Computed values

SCAN run on tetragonal ruthenium silicide RuSi₂ (space group No. 123) finished: cell volume (3 atoms) = 42.31 Å³